DFT results

orthorhombic AlCaNO in Pca2<sub>1</sub>, #29 was studied in r2SCAN, where its volume of the conventional unit cell equals 211.1 Å³ and its number of atoms in the cell equals 16. antiperovskite AlCTi<sub>3</sub> was studied in PBEsol, where its volume of the conventional unit cell equals 71.02 Å³, its number of formula units Z equals 1 and its volume per atom equals 14.20 Å³. Within r2SCAN, tetragonal GeMg<sub>2</sub>N<sub>4</sub>Sn in I-4, #82 is found to have a volume of the conventional unit cell of 205.0 Å³ and a number of atoms in the cell of 16. monoclinic Ga<sub>2</sub>Se<sub>4</sub>Zn in C2, #5 was studied in PET-OMat-S (machine-learned potential), where its volume of the conventional unit cell (14 atoms) equals 351.7 Å³. orthorhombic AsGaInSb in Pmm2, #25 was studied in LDA, where its volume of the conventional unit cell equals 112.0 Å³ and its number of formula units Z equals 1. trigonal As<sub>6</sub>Na<sub>5</sub>Ni<sub>2</sub>Sn<sub>5</sub> in P3m1, #156 was studied in PBEsol, where its volume of the conventional unit cell (Z = 1) equals 425.7 Å³. orthorhombic Ge<sub>2</sub>HfO<sub>8</sub>Ta in C222, #21 was studied in PBE, where its volume of the conventional unit cell equals 310.8 Å³, its number of formula units Z equals 2 and its volume per atom equals 12.95 Å³. Within HSE06, cubic BN<sub>3</sub>Zr<sub>4</sub> in Pm-3m, #221 is found to have a volume of the conventional unit cell of 99.54 Å³ and a number of formula units Z of 1. cubic Ba<sub>2</sub>NbO<sub>6</sub>Zr in Fm-3m, #225 was studied in PBE, where its volume of the conventional unit cell equals 591.2 Å³ and its number of atoms in the cell equals 40. CsHf6Te2 in Cmce was studied in r2SCAN+rVV10, where its volume of the conventional unit cell equals 918.0 Å³ and its number of formula units Z equals 4. tetragonal Ga<sub>2</sub>SeSi in I-42d, #122 was studied in PBEsol, where its volume of the conventional unit cell equals 373.1 Å³ and its number of formula units Z equals 4. Within r2SCAN+rVV10, tetragonal Bi<sub>3</sub>In<sub>12</sub>Sb in P4/mmm, #123 is found to have a volume of the conventional unit cell (Z = 1) of 438.9 Å³. Within r2SCAN+rVV10, trigonal Ag<sub>2</sub>C<sub>2</sub>O<sub>6</sub>Zn in P-3, #147 is found to have a volume of the conventional unit cell (11 atoms) of 128.8 Å³. orthorhombic Au<sub>2</sub>CuNi in Cmmm, #65 was studied in r2SCAN, where its volume of the conventional unit cell (8 atoms) equals 113.7 Å³ and its volume per atom equals 14.21 Å³. Within TPSS, orthorhombic O<sub>4</sub>SnZn<sub>2</sub> in Cmmm, #65 is found to have a volume of the conventional unit cell of 167.3 Å³ and a number of formula units Z of 2. orthorhombic Ag<sub>2</sub>NbP<sub>2</sub>S<sub>8</sub> in Pnma, #62 was studied in r2SCAN+D3, where its volume of the conventional unit cell equals 2175 Å³, its number of formula units Z equals 8 and its volume per atom equals 20.91 Å³. triclinic AgAuCs<sub>2</sub>K<sub>2</sub>Sb<sub>2</sub> in P-1, #2 was studied in rev-vdW-DF2, where its volume of the conventional unit cell (Z = 1) equals 301.2 Å³. Within PBEsol, rhombohedral AgS<sub>3</sub>V in R3c, #161 is found to have a volume of the conventional unit cell (hexagonal axes) of 535.2 Å³, a number of formula units Z of 6 and a volume per atom of 17.84 Å³. Within r2SCAN, cubic AuGaHf<sub>6</sub> in Pm-3, #200 is found to have a volume of the conventional unit cell of 160.5 Å³ and a number of formula units Z of 1. tetragonal Au<sub>2</sub>Sn in I4/mmm, #139 was studied in SOGGA, where its volume of the conventional unit cell equals 113.9 Å³ and its number of atoms in the cell equals 6. Within PET-OMat-S (machine-learned potential), In5Al2N7 in C2 is found to have a volume of the conventional unit cell of 400.4 Å³ and a number of formula units Z of 2. trigonal IrO<sub>2</sub> in P-3m1, #164 was studied in vdW-DF3-opt2, where its volume of the conventional unit cell equals 35.28 Å³ and its number of atoms in the cell equals 3. olivine S<sub>4</sub>Tm<sub>2</sub>Zn was studied in r2SCAN0, where its volume of the conventional unit cell (28 atoms) equals 642.9 Å³. tetragonal CaO<sub>4</sub>Se in I4<sub>1</sub>/a, #88 was studied in PBE, where its volume of the conventional unit cell (24 atoms) equals 316.6 Å³.